DFT results

Within r²SCAN+rVV10, La4BBrCl4 (space group C2/m, No. 12) is found to have an electrons per atom (filled shells, Br 4p) of 5.3, a band centre from the Fermi level (filled shells, Br 4p) of -5.10 eV, an electrons per atom (filled shells, Cl 3p) of 5.3 and a band centre from the Fermi level (filled shells, Cl 3p) of -5.91 eV.
Within r2SCAN, Ba2AgAuZn (space group P2_1/m, No. 11) is found to have an electrons per atom (filled shells, Ba 5p) of 6.0, a band centre from the Fermi level (filled shells, Ba 5p) of -14.35 eV, an electrons per atom (filled shells, Ag 4d) of 9.9, a band centre from the Fermi level (filled shells, Ag 4d) of -4.92 eV, an electrons per atom (filled shells, Au 5d) of 9.8 and a band centre from the Fermi level (filled shells, Au 5d) of -4.77 eV.
Tl3TbTm2Se6 (space group C2/m, No. 12) was studied in r²SCAN+rVV10, where its electrons per atom (filled shells, Tl 6s) equals 1.9, its band centre from the valence band top (filled shells, Tl 6s) equals -5.04 eV, its electrons per atom (filled shells, Tl 6p) equals 0.9, its electrons per atom (filled shells, Tb 5d) equals 1.8, its electrons per atom (filled shells, Tm 5d) equals 1.8 and its electrons per atom (filled shells, Se 4p) equals 4.6.
Ti4Sb2N (space group Pbam, No. 55) was studied in r2SCAN, where its electrons per atom (filled shells, N 2p) equals 4.1 and its band centre from the Fermi level (filled shells, N 2p) equals -5.40 eV.
TiNiIn5 (space group P4/mmm, No. 123) was studied in r2SCAN, where its electrons per atom (filled shells, Ti 3d) equals 3.0, its band centre from the Fermi level (filled shells, Ti 3d) equals -1.55 eV, its electrons per atom (filled shells, Ni 3d) equals 8.9, its band centre from the Fermi level (filled shells, Ni 3d) equals -2.21 eV, its electrons per atom (filled shells, In 5s) equals 1.1 and its band centre from the Fermi level (filled shells, In 5s) equals -6.29 eV.
Within r2SCAN, MoFe4Pt (space group F-43m) is found to have an electrons per atom (filled shells, Mo 4d) of 5.3, a band centre from the Fermi level (filled shells, Mo 4d) of -2.83 eV, an electrons per atom (filled shells, Fe 3d) of 6.8, a band centre from the Fermi level (filled shells, Fe 3d) of -2.69 eV, an electrons per atom (filled shells, Pt 5d) of 9.0 and a band centre from the Fermi level (filled shells, Pt 5d) of -3.86 eV.
K4MgU3N8 (space group R-3m, No. 166) was studied in r2SCAN, where its electrons per atom (filled shells, N 2p) equals 3.9 and its band centre from the valence band top (filled shells, N 2p) equals -1.69 eV.
W3MoTe2Se6 (space group P-6m2) was studied in r²SCAN+rVV10, where its electrons per atom (filled shells, W 5d) equals 5.0, its band centre from the valence band top (filled shells, W 5d) equals -3.42 eV, its electrons per atom (filled shells, Mo 4d) equals 5.5, its band centre from the valence band top (filled shells, Mo 4d) equals -2.35 eV, its electrons per atom (filled shells, Te 5s) equals 1.8 and its band centre from the valence band top (filled shells, Te 5s) equals -11.39 eV.
V3CrGa2C2 (space group P3m1, No. 156) was studied in r2SCAN, where its electrons per atom (filled shells, V 3d) equals 3.9, its band centre from the Fermi level (filled shells, V 3d) equals -2.67 eV, its electrons per atom (filled shells, Cr 3d) equals 5.0, its band centre from the Fermi level (filled shells, Cr 3d) equals -2.69 eV, its electrons per atom (filled shells, Ga 4s) equals 1.1 and its band centre from the Fermi level (filled shells, Ga 4s) equals -6.64 eV.
Rb2HgGeO4 (space group I-4, No. 82) was studied in r2SCAN, where its electrons per atom (filled shells, Rb 4p) equals 6.0, its band centre from the valence band top (filled shells, Rb 4p) equals -9.47 eV, its electrons per atom (filled shells, Hg 5d) equals 9.9, its band centre from the valence band top (filled shells, Hg 5d) equals -4.95 eV, its electrons per atom (filled shells, Ge 4s) equals 0.5 and its band centre from the valence band top (filled shells, Ge 4s) equals -6.44 eV.
Cu2AuSnSe4 (space group I-42m) was studied in r2SCAN, where its electrons per atom (filled shells, Sn 5p) equals 2.0, its electrons per atom (filled shells, Se 4p) equals 4.6 and its band centre from the Fermi level (filled shells, Se 4p) equals -3.52 eV.
Ba2Au5Ga3 (space group P-4m2) was studied in r2SCAN, where its electrons per atom (filled shells, Ba 5p) equals 6.0, its band centre from the Fermi level (filled shells, Ba 5p) equals -13.62 eV, its electrons per atom (filled shells, Au 5d) equals 9.7, its band centre from the Fermi level (filled shells, Au 5d) equals -4.43 eV, its electrons per atom (filled shells, Ga 4s) equals 1.3 and its band centre from the Fermi level (filled shells, Ga 4s) equals -6.37 eV.
Within r2SCAN, La3Rh7Zn2 (space group R-3m) is found to have an electrons per atom (filled shells, La 5d) of 2.2, a band centre from the Fermi level (filled shells, La 5d) of -2.70 eV, an electrons per atom (filled shells, La 4f) of 0.2, a band centre from the Fermi level (filled shells, La 4f) of -1.87 eV, an electrons per atom (filled shells, Rh 4d) of 8.4 and a band centre from the Fermi level (filled shells, Rh 4d) of -2.41 eV.
Ca4FeO5 (space group C2/m, No. 12) was studied in r²SCAN+U, where its electrons per atom (filled shells, Fe 3d) equals 6.2, its band centre from the valence band top (filled shells, Fe 3d) equals -3.36 eV, its electrons per atom (filled shells, O 2p) equals 5.4 and its band centre from the valence band top (filled shells, O 2p) equals -2.48 eV.
Within r2SCAN, ZrPd12In3 (space group P4/mmm, No. 123) is found to have an electrons per atom (filled shells, In 5p) of 1.9 and a band centre from the Fermi level (filled shells, In 5p) of -3.60 eV.
CuInCr4Te8 (space group F-43m, No. 216) was studied in r²SCAN+rVV10, where its electrons per atom (filled shells, Cu 3d) equals 9.8, its band centre from the Fermi level (filled shells, Cu 3d) equals -2.34 eV, its electrons per atom (filled shells, In 5s) equals 1.1, its band centre from the Fermi level (filled shells, In 5s) equals -6.94 eV, its electrons per atom (filled shells, In 5p) equals 1.8 and its electrons per atom (filled shells, Cr 3d) equals 4.8.